glassy B$_{68}$H$_{32}$ (at.%, 2.122 g/cc) was studied in r²SCAN (remark: a learned potential made the glass), where its ε$_s$ equals 10.260.

Within r²SCAN, glassy (HfO$_2$)$_{0.528}$(TiO$_2$)$_{0.29}$(SiO$_2$)$_{0.145}$(La$_2$O$_3$)$_{0.036}$ (remark: a learned potential made the glass) is found to have an ε$_s$ of 17.903.

amorphous Al77B18Si5 oxide was studied in r²SCAN (remark: a learned potential made the glass), where its ε$_s$ equals 7.753.

glassy Ge$_{37}$Se$_{63}$ was studied in r²SCAN (remark: a learned potential made the glass), where its ε$_s$ equals 10.950.

Within r²SCAN, a-SnO₂-ZnO-WO₃ (27 mol% ZnO and 15 mol% WO₃, balance SnO₂) (remark: a learned potential made the glass) is found to have an ε$_s$ of 15.521.

glassy Si$_{0.62}$Ca$_{0.26}$B$_{0.12}$O$_{0.547}$N$_{0.755}$ was studied in r²SCAN (remark: a learned potential made the glass), where its ε$_s$ equals 9.354.

Within r²SCAN, glassy (SiO$_2$)$_{0.734}$(P$_2$O$_5$)$_{0.152}$(Al$_2$O$_3$)$_{0.114}$ (remark: a learned potential made the glass) is found to have an ε$_s$ of 4.197.

Within r²SCAN, glassy (SiO$_2$)$_{0.942}$(P$_2$O$_5$)$_{0.058}$ (remark: a learned potential made the glass) is found to have an ε$_s$ of 4.091.

glassy (Al$_2$O$_3$)$_{0.686}$(B$_2$O$_3$)$_{0.219}$(CaO)$_{0.095}$ was studied in r²SCAN (remark: a learned potential made the glass), where its ε$_s$ equals 7.598.

Within r²SCAN, glassy Hf$_{0.76}$Al$_{0.13}$La$_{0.11}$O$_{1.061}$N$_{0.546}$ (remark: a learned potential made the glass) is found to have an ε$_s$ of 21.129.

Within r²SCAN, amorphous Zn28In25Sn25Hf22 oxide (remark: a learned potential made the glass) is found to have an ε$_s$ of 16.378.

Within r²SCAN, glassy (HfO$_2$)$_{0.335}$(SrO)$_{0.324}$(Al$_2$O$_3$)$_{0.117}$(TiO$_2$)$_{0.223}$ (remark: a learned potential made the glass) is found to have an ε$_s$ of 13.723.

Within r²SCAN, glassy Hf$_{0.34}$Al$_{0.31}$Si$_{0.29}$La$_{0.06}$O$_{1.483}$N$_{0.222}$ (remark: a learned potential made the glass) is found to have an ε$_s$ of 11.787.

Within r²SCAN, amorphous Hf50Al25La25 oxynitride with 11% N (remark: a learned potential made the glass) is found to have an ε$_s$ of 20.474.

Within r²SCAN, glassy Ga$_{24}$Ge$_{14}$Se$_{62}$ (remark: a learned potential made the glass) is found to have an ε$_s$ of 10.9.